DFT results

CuCd2Zn3O6 (space group No. 146) was studied in r2SCAN, where its net moment equals 0.08 μB/atom.

YAl3O6 (space group C2/c) was studied in r2SCAN, where its net moment equals 0.00 μB/atom.